When Ag3Ga(PO4)2 (space group C2/m) is calculated with r²SCAN, the total spin moment per formula unit is 0.00 μB.
When BiCaO2Br (space group No. 107) is calculated with r²SCAN, the total spin moment per formula unit is 0.00 μB.